{"compound": "AgF6IrMg", "space_group": "P-31c", "method": "r²SCAN + SOC", "energy separation of the spin-split valence bands [meV]": 0.00, "coefficient α of the SOC-induced valence-band spin splitting [eV Å]": 0.00, "spin splitting of the conduction band [meV]": 0.00, "conduction band spin splitting parameter αc [eV Å]": 0.00}
{"compound": "PbYCuSe3", "space_group": "Cmcm", "method": "r²SCAN + SOC", "energy separation of the spin-split valence bands [meV]": 0.00, "coefficient α of the SOC-induced valence-band spin splitting [eV Å]": 0.00, "spin splitting of the conduction band [meV]": 0.00, "conduction band spin splitting parameter αc [eV Å]": 0.00}